Simulation summary

## tetragonal MnAlSi in #107, P replacing Si ($\mathrm{P_{Si}}$), at the chemical potential limit most favorable to the defect
r2SCAN with HSE06 band edges results
remark: further charges may be stable
formation energy in the 0 charge state with the Fermi level at the valence band maximum: 1.98 eV

## trigonal HfZrCSb in #164
SG4 results
near-Fermi-level density of states (DOS, window half-width ≈ 0.4 eV): 0.469 states/eV per atom

## rhombohedral Cs$_{2}$ThW$_{3}$O$_{12}$ in #166
r2SCAN shifted to the HSE06 gap + SOC results
n$_{o}$(589 nm): 2.18
refractive index at 589 nm for light polarized along c: 2.24

## cubic KEuPd$_{4}$ in #216
r²SCAN results
average volume of potassium atoms by Bader partitioning: 16.1 Å3
average volume of europium atoms by Bader partitioning: 19.4 Å3
average volume of palladium atoms by Bader partitioning: 20.5 Å3

## WFe4Ni in F-43m
r²SCAN results
volume-normalized absorption cross section of a small nanosphere in water (400–700 nm): 11 μm²/μm³
volume-normalized absorption cross section of a small nanosphere in water (700–1350 nm): 3.4 μm²/μm³

## orthorhombic ThReB$_{4}$ in #65, hole-type charge carriers
HSE06 + SOC results
Seebeck coefficient (1e+18 cm⁻³ doping, 300 K): -4 uV/K
Seebeck coefficient (1e+19 cm⁻³ doping, 300 K): -4 uV/K
Seebeck coefficient (1e+20 cm⁻³ doping, 300 K): -4 uV/K
Seebeck coefficient (1e+21 cm⁻³ doping, 300 K): -6 uV/K

## perovskite GdMnO$_{3}$
B3LYP results
net spin moment: 0.60 μB per atom

## CeAg₂ZnF₈ (cerium silver zinc fluoride) in P-1, no. 2
r²SCAN results
E_above_hull: 70 meV atom⁻¹
cohesive energy: 4.17 eV atom⁻¹
mass density: 5.55 g cm⁻³

## monoclinic K$_{2}$CrO$_{3}$(SO$_{4}$) in #14
HSE06 results
computed band gap: 4.03 eV

## SrAlO(BO3) in Pccn
r²SCAN results
E$_{form}$: -3.06 eV atom⁻¹

## amorphous C48Si24H17N11 at 2.018 g/cm³
r2SCAN+rVV10 results
remark: a learned potential made the glass; this method failed its lab check; its conductivities tend to be low
κ$_{AF}$ at 100 K: 0.356 W/(m·K)
κ$_{AF}$ at 150 K: 0.544 W/(m·K)
κ$_{AF}$ at 200 K: 0.679 W/(m·K)
κ$_{AF}$ at 250 K: 0.774 W/(m·K)
κ$_{AF}$ at 400 K: 0.925 W/(m·K)
κ$_{AF}$ at 500 K: 0.973 W/(m·K)

## film of trigonal ZrSe$_{2}$ (0001) on rhombohedral MoS$_{2}$ (0001)
r2SCAN+rVV10 results
work per unit area to separate the interface into two free surfaces: 0.30 J m⁻²
d$_{min}$ (film–substrate): 3.42 Å
interface dipole Δ: 0.07 eV